When Ta2NbRh3 in Pmma is calculated with DFT (r2SCAN), the Drude plasma energy ħΩ_p is 5.12 eV, the rms Fermi velocity ⟨v_F²⟩^(1/2) is 4.53 ×10⁵ m/s, the ρ0 × λ is 8.98 ×10⁻¹⁶ Ω m², the min. plasma freq. is 3.97 eV, the ωp,max is 5.94 eV and the product of resistivity and electron mean free path along the most favourable axis is 6.72 ×10⁻¹⁶ Ω m².

When the KSb₀.₇₅Nb₀.₂₅O₃/YInO₃ interface, (001) orientation, at the in-plane lattice constant of YInO₃ is calculated with a dielectric-dependent hybrid+SOC, the valence band offset ΔEv (positive if lower in YInO₃) is -0.495 eV, the calculated band gap of KSb0.75Nb0.25O3 is 2.913 eV and the calculated band gap of YInO₃ is 4.797 eV.

We ran DFT (r2SCAN) on TaTiB₄ in #191 and found that its mean atomic volume is 8.8 A^3/atom.

When zinc sulfate (ZnSO₄) in #216 is calculated with DFT (r2SCAN) (remark: has imaginary modes), the optical dielectric constant is 1.99, the refractive index is 1.41, the double refraction is 0.000, the below-gap reflectance is 0.029, the electronic contribution to the polarizability is 7.02 Å³ per formula unit and the largest ωLO among the polar modes is 1280 cm⁻¹. Experiment gives ZnSO4 (zincosite) a refractive index of 1.669 (at 589 nm, single value).

We ran r2SCAN+rVV10 on amorphous La-Nb-O (cation ratio La:Nb = 61:39) (remark: a learned potential made the glass; this method failed its lab check; its conductivities tend to be low) and found that its Allen–Feldman thermal conductivity κAF at T = 600 K is 0.809 W/m·K.

When Rh₃Fe₁₃ in #123 is calculated with DFT (r2SCAN), the modulus of rigidity (G) is 85 GPa and the Young's modulus E is 223 GPa.

We ran PBEsol+DMFT on ZnCo₂Nb in #225 and found that its calculated energy gap is 0.00 eV.

When Y₅Ce₃N₈ in #166 is calculated with DFT (r2SCAN), the NN Y–N separation is 2.46 Å and the NN Ce–N separation is 2.49 Å.

We ran DFT (r2SCAN) on InRu₅Ti₄ in #123 and found that its 450 nm reflectance is 62 %, its 550 nm reflectance is 58 %, its 633 nm reflectance is 58 % and its 650 nm reflectance is 58 %.

We ran DFT (r2SCAN) on Am₂Ge in #189 and found that its total DOS at the Fermi energy calculated with SOC is 1.06 per eV per atom.

When NbLaSr₂O₆ in #148 is calculated with DFT (PBEsol), the calculated energy gap is 3.30 eV.

We ran r2SCAN+U on Mn₂AcTlO₆ in #44 and found that its mean atomic volume is 12.0 A^3/atom.